First-principles data

formula & symmetry & system & functional & remark & result & expt. \\
\hline
BaAs2O6 & C2/c, no. 15 & hole transport & r²SCAN+SOC & - & Seebeck coefficient at 600 K (doping 1e+18 per cm³) 732 μV/K; Seebeck coefficient at 600 K (doping 1e+19 per cm³) 534 μV/K; Seebeck coefficient at 600 K (doping 1e+20 per cm³) 336 μV/K; Seebeck coefficient at 600 K (doping 1e+21 per cm³) 141 μV/K & - \\
Fe3VO7 & R3m & - & r²SCAN+U & - & bulk modulus 138 GPa & - \\
HfNi4S4 & I-42m & - & r2SCAN & - & formation energy -0.6 eV/atom & - \\
Mg4Ga2N & I41/amd, no. 141 & (110) facet, d_slab = 4.5 Å & PBEsol & doubtful & density of states within about 0.2 eV of the Fermi level 0.333 states/eV per atom & - \\
HfSiO4 with a largely disordered NiZr overlayer, with 2 O/nm² at the interface & - & - & r²SCAN with HSE06 band edges & a learned potential made the glass; doubtful & hole barrier 4.758 eV & - \\
Pt2ZrSe4 & P-3m1 & - & r²SCAN+rVV10 & - & magnetic moment 0.0 μB/atom & - \\
Ge2Bi2S5 & - & sheet & evGW0@PBEsol & - & calculated band gap 1.0 eV & - \\
Y2AuIn & P4/mmm, no. 123 & - & r2SCAN & - & resistivity times mean free path along worst axis 16.8 ×10⁻¹⁶ Ω m² & - \\
SrTeO3·H2O & P21/c, no. 14 & - & r²SCAN+rVV10 and r²SCAN & - & strongest Raman line 740 cm-1; strongest Raman line percent of area 15; strongest Raman line efficiency 140 ×10⁻⁹ per cm per sr; total Raman efficiency 930 ×10⁻⁹ per cm per sr; mean electronic permittivity 3.10 & - \\
Ti3C & P3m1, no. 156 & - & r2SCAN & - & formation energy -0.5 eV/atom & - \\
Sc4Sb2AsTe & P2/m, no. 10 & - & r2SCAN & - & elastic constant (C46) 16.7 GPa & - \\
Ta2O5 & C2/m, no. 12 & +2% (100) biaxial strain & r²SCAN+D3(BJ)-ATM+SOC & - & calculated band gap 3.6 eV & unstrained Ta2O5 (phase not stated): band gap 4.1 eV (approximate value) \\
SrRuO3(100) (Pnma)/ZrOS(110) (P213) interface & - & - & r²SCAN+rVV10 with HSE06 band edges & this method failed a lab check: a barrier's change between two metals on one substrate & electron barrier 2.24 eV; hole barrier 1.24 eV & - \\
ZnSiF6 & R-3, no. 148 & - & r2SCAN & - & nearest neighbours (Si–F) 1.69 Å; nearest neighbours (Zn–F) 2.02 Å & - \\
SiO2 with a Mg overlayer & - & - & r2SCAN & a learned potential made the glass & effective work function 3.36 eV; work function of the parted electrode 3.58 eV & - \\
Y2WRu5B2 & P4/mbm, no. 127 & - & r2SCAN & - & electrons per atom (filled shells, Y 4d) 2.1; band centre from the Fermi level (filled shells, Y 4d) -2.55 eV; electrons per atom (filled shells, W 5d) 4.6; band centre from the Fermi level (filled shells, W 5d) -3.08 eV; electrons per atom (filled shells, Ru 4d) 7.3; band centre from the Fermi level (filled shells, Ru 4d) -2.42 eV & - \\
Ca2MgSi2 & C2/m, no. 12 & - & r2SCAN & - & resistivity times mean free path along worst axis 146 ×10⁻¹⁶ Ω m² & - \\
NiSi & P6/mmm, no. 191 & - & r2SCAN & - & magnetic moment 0.0 μB/atom & - \\
Pd4Pt2Ag & R-3m, no. 166 & - & r2SCAN & - & elastic constant (C11) 293 GPa; elastic constant (C12) 145 GPa; elastic constant (C13) 138 GPa; elastic constant (C33) 289 GPa; elastic constant (C44) 44.0 GPa; elastic constant (C14) 22.1 GPa & - \\
SnSeS & I212121, no. 24 & - & PET-OMat-S+D3(BJ) (machine-learned potential) & doubtful: it relaxed to a cell whose proportions differ from the given one's by over 8% & energy of mixing from SnSe2 and SnS2 in the I-42d structure 3.198 meV/atom & - \\
GaAlO3 & Pna21 & interstitial H, in the growth that favours it most & r²SCAN with HSE06 band edges & - & formation energy with Fermi level in mid gap 0.17 eV & - \\
LiCr2PaO8 & I-4m2 & - & r2SCAN & - & electrons per atom (filled shells, Cr 3d) 3.9; band centre from the valence band top (filled shells, Cr 3d) -4.98 eV; electrons per atom (filled shells, Pa 6d) 1.6; band centre from the valence band top (filled shells, Pa 6d) -5.02 eV; electrons per atom (filled shells, Pa 5f) 1.5; band centre from the valence band top (filled shells, Pa 5f) -3.59 eV & - \\
Sr2Sn & Pnma & - & HSE06 & - & calculated least direct gap 0.53 eV & - \\
MgGeO2 & P63mc & - & r²SCAN+rVV10 & doubtful & lowest optical phonon at the zone centre (negative if imaginary) 23.94 cm⁻¹ & - \\
TiMo & Pmma & 2 + 2 superlattice & PET-OMAD-S (machine-learned potential) & - & volume 16 Å³/atom & - \\
YbPdPb & P-62m & Au substituting for Pd (next to 3 Pb and 6 Yb), 11.1% Au & r2SCAN & - & lattice constant a 7.868 Å; lattice constant c 3.842 Å; mean distance from the doped site to its 9 nearest neighbours 3.057 Å; change in volume per atom 0.916 % & - \\
MgMn2O4 & P21, no. 4 & - & r²SCAN+U & - & hole mass (at 11° from a) 2.4 m_e; hole mass (at 11° from the normal to the ab plane) 7.1 m_e; hole mass (along b) 17 m_e & - \\
Ba2Ta2O7 & Imma, no. 74 & - & r²SCAN+SOC & - & valence spin splitting 0.00 meV; valence spin splitting coefficient α 0.00 eV Å; conduction spin splitting 0.00 meV; conduction spin splitting coefficient α 0.00 eV Å & - \\
C11H8O3 & P-1, no. 2 & - & r²SCAN+rVV10 & - & calculated band gap 2.8 eV & - \\
Ni2TiO4 & Fd-3m, no. 227 & 300 K & r²SCAN+U & - & lattice thermal conductivity 24 W/(m K); isotopically pure lattice thermal conductivity 25 W/(m K); lattice thermal conductivity in 100 nm grains 11 W/(m K); lattice thermal diffusivity 8.0 mm²/s; isochoric heat capacity 3.04 MJ/(m³ K); heat capacity weighted anharmonic linewidth percent of frequency 1.3 & - \\
Ba4ZrTaRu2O12 & R-3m, no. 166 & ε_biax = +1% in the (0001) plane, all other strains zero & PBEsol & - & magnetic moment 0.1 μB/atom & - \\
VO(PO4) & C2/c & - & r²SCAN+SOC & - & valence spin splitting 0.00 meV; valence spin splitting coefficient α 0.00 eV Å; conduction spin splitting 0.00 meV; conduction spin splitting coefficient α 0.00 eV Å & - \\